[r²SCAN] FeGe4P4 (space group P1): C44 = 83.8 GPa, C55 = 103 GPa, C66 = 100 GPa, C14 = -5.4 GPa, C15 = 3.6 GPa, C16 = 5.9 GPa
[r2SCAN+U] H2MnO8S2 (space group P2_1/c): C44 = 21.0 GPa, C55 = 12.5 GPa, C66 = 24.3 GPa, C15 = 3.6 GPa, C25 = 2.3 GPa, C35 = -1.1 GPa
[r²SCAN] Ni3Si2Zr (space group C2/m): C46 = 9.6 GPa
[r²SCAN] Zr2TiNi3PdAs4 (space group Pm): C44 = 78.8 GPa, C55 = 66.3 GPa, C66 = 74.2 GPa, C15 = -6.5 GPa, C25 = 3.4 GPa, C35 = -13.0 GPa
[r²SCAN] In2Pd3Sc3Sn (space group Amm2): C11 = 118 GPa, C12 = 90.5 GPa, C13 = 85.0 GPa, C22 = 179 GPa, C23 = 91.5 GPa, C33 = 177 GPa
[r²SCAN] TiTa5C6 (space group C2/m): C44 = 257 GPa, C55 = 259 GPa, C66 = 224 GPa, C15 = -44.0 GPa, C25 = 41.9 GPa, C35 = 1.3 GPa
[r²SCAN] Ag2Ca2La (space group P4/mbm): C11 = 60.8 GPa, C12 = 34.0 GPa, C13 = 28.8 GPa, C33 = 45.1 GPa, C44 = 20.4 GPa, C66 = 18.1 GPa
[r2SCAN+rVV10] IrLa4Se2Te (space group P2/m): C44 = 50.2 GPa, C55 = 36.1 GPa, C66 = 34.3 GPa, C15 = -8.6 GPa, C25 = 16.4 GPa, C35 = 1.2 GPa
[r2SCAN+rVV10] C14H8ClCuN5O4 (space group Cc): C11 = 23.6 GPa, C12 = 17.1 GPa, C13 = 12.2 GPa, C22 = 31.2 GPa, C23 = 16.0 GPa, C33 = 17.6 GPa
[r²SCAN] Co3Ga2Pr (space group P6/mmm): C11 = 186 GPa, C12 = 98.3 GPa, C13 = 84.1 GPa, C33 = 166 GPa, C44 = 49.4 GPa
[r²SCAN] Al2HfO5 (space group Cmcm): C44 = 88.3 GPa, C55 = 117 GPa, C66 = 66.9 GPa
[r²SCAN] HfN6Sc2Zr3 (space group C2/m): C46 = 21.1 GPa
[r2SCAN+rVV10] C14H12MnNO3 (space group P-1): C11 = 20.8 GPa, C12 = 7.3 GPa, C13 = 8.9 GPa, C22 = 21.3 GPa, C23 = 9.1 GPa, C33 = 17.4 GPa
[r2SCAN+rVV10] Fe2S3V (space group P2_1/m): C46 = 22.2 GPa
[r2SCAN+rVV10] AlCuP2S6 (space group R3): C15 = 2.1 GPa
[r²SCAN] N2O11Zr7 (space group P1): C44 = 76.2 GPa, C55 = 83.3 GPa, C66 = 75.1 GPa, C14 = 4.1 GPa, C15 = -42.5 GPa, C16 = -5.6 GPa
[r²SCAN] CdMgO2 (space group Cm): C11 = 180 GPa, C12 = 69.0 GPa, C13 = 92.3 GPa, C22 = 166 GPa, C23 = 96.3 GPa, C33 = 164 GPa
[r2SCAN+rVV10] Cs2Pd3S4 (space group Fmmm): C11 = 67.6 GPa, C12 = 31.6 GPa, C13 = 15.5 GPa, C22 = 71.7 GPa, C23 = 17.7 GPa, C33 = 29.7 GPa
[r²SCAN] BaGa2GeIn (space group Imm2): C11 = 66.4 GPa, C12 = 49.6 GPa, C13 = 38.0 GPa, C22 = 70.8 GPa, C23 = 26.4 GPa, C33 = 82.5 GPa
[r²SCAN] Zr3AlO (space group Cmcm): C11 = 219 GPa, C12 = 120 GPa, C13 = 105 GPa, C22 = 215 GPa, C23 = 92.9 GPa, C33 = 250 GPa
[r²SCAN] AgBaGa2In (space group Imm2): C44 = 32.4 GPa, C55 = 35.1 GPa, C66 = 25.4 GPa
[r²SCAN] YRhCu4 (space group Cmmm): C44 = 59.0 GPa, C55 = 51.5 GPa, C66 = 63.5 GPa
[r2SCAN+rVV10] Sc5Te6 (space group C2/m): C46 = 15.1 GPa
[r2SCAN+rVV10] GaLa4SeTe2 (space group P2/m): C11 = 97.9 GPa, C12 = 33.4 GPa, C13 = 44.2 GPa, C22 = 90.9 GPa, C23 = 49.5 GPa, C33 = 86.2 GPa
[r²SCAN] Ni5Si2Sr (space group Immm): C44 = 41.3 GPa, C55 = 87.4 GPa, C66 = 71.6 GPa
[r²SCAN] Bi3O8Re (space group I2_13): C11 = 68.4 GPa, C12 = 28.4 GPa, C44 = 23.6 GPa
[r²SCAN] GeN2Sr (space group C2/c): C46 = -0.2 GPa
[r2SCAN+rVV10] N2Y3 (space group R-3m): C11 = 235 GPa, C12 = 60.7 GPa, C13 = 36.5 GPa, C33 = 189 GPa, C44 = 21.0 GPa, C14 = -6.8 GPa
[r2SCAN+rVV10] La6PtP2S3 (space group C2/m): C44 = 62.1 GPa, C55 = 30.5 GPa, C66 = 31.5 GPa, C15 = 7.3 GPa, C25 = -4.5 GPa, C35 = -3.5 GPa
[r2SCAN+rVV10] TlNb2PS10 (space group Pc): C44 = 16.9 GPa, C55 = 16.8 GPa, C66 = 8.9 GPa, C15 = 1.0 GPa, C25 = 2.0 GPa, C35 = -16.7 GPa
[r2SCAN+rVV10] C14H16N2O8Zn (space group P-1): C45 = -7.5 GPa, C46 = 1.3 GPa, C56 = -0.3 GPa
[r²SCAN] Ni2Sc2Si (space group Immm): C11 = 239 GPa, C12 = 95.8 GPa, C13 = 102 GPa, C22 = 258 GPa, C23 = 71.1 GPa, C33 = 164 GPa